Simulation summary

ordered K$_{1.5}$Rb$_{0.5}$CuSb in Pm, monoclinic; HISS; unit-cell volume: 272.2 Å³; number of atoms in the cell: 8
barium scandium niobium oxide Ba$_{2}$ScNbO$_{6}$ in P4/mmm, tetragonal; LDA; conventional cell volume: 136.0 Å³; number of atoms in the cell: 10
lithium lead bromide Li$_{2}$PbBr$_{4}$ in P4/mmm, tetragonal; r2SCAN+rVV10; unit cell volume: 198.8 Å³; number of atoms in the cell: 7
LaGdO$_{3}$ (lanthanum gadolinium oxide) in P3m1, trigonal; MACE-MPA-0 (machine-learned potential); unit cell volume (5 atoms): 77.57 Å³
ScRhCd4 in F-43m; AM05; unit cell volume (24 atoms): 455.9 Å³
bixbyite indium sesquioxide; r²SCAN; volume of the conventional unit cell: 1048 Å³; number of formula units Z: 16
ordered CdS$_{0.25}$Te$_{0.75}$ in P$\bar{4}$3m, cubic; PET-OMat-S (machine-learned potential); volume of the unit cell: 268.8 Å³; number of atoms in the cell: 8
Rh7IrAl8 in P4/mmm; r²SCAN; conventional cell volume: 211.7 Å³; number of formula units Z: 1; volume per atom: 13.23 Å³
TaP (tantalum phosphide) in I4$_{1}$md, tetragonal; MACE-MPA-0 (machine-learned potential); volume of the unit cell: 124.0 Å³; number of atoms in the cell: 8
Cr5Fe3 in Cmmm; MEAM (force field); unit cell volume: 189.7 Å³; number of formula units Z: 2
ZnO (zinc(II) oxide) in Pbca, orthorhombic; HSE06; conventional cell volume (16 atoms): 200.2 Å³
Zr6CN3 in R3; PET-MAD-S 1.6 (machine-learned potential); unit cell volume (hexagonal axes): 441.2 Å³; number of formula units Z: 3; volume per atom: 14.71 Å³